{"compound": "C30H32N2O2", "space_group": "P-1", "system": "under an applied pressure of 3 GPa", "method": "PET-MAD-S 1.6+D3(BJ) (machine-learned potential)", "remark": "without LO-TO splitting", "top zone-centre optical mode [cm-1]": 3211}